Simulation summary

We ran r2SCAN on Th2PtP2 (P63/mmc) and found that its states at the Fermi level per eV per atom of its element (Th 6d) is 0.30, its states at the Fermi level per eV per atom of its element (Th 5f) is 0.12, its states at the Fermi level per eV per atom of its element (Pt 5d) is 0.047 and its states at the Fermi level per eV per atom of its element (P 3p) is 0.032.
We ran r2SCAN on SrLa3Rh8 (R3m) and found that its states at the Fermi level per eV per atom of its element (Sr 4d) is 0.21, its states at the Fermi level per eV per atom of its element (La 5d) is 0.32, its states at the Fermi level per eV per atom of its element (La 4f) is 0.040 and its states at the Fermi level per eV per atom of its element (Rh 4d) is 0.66.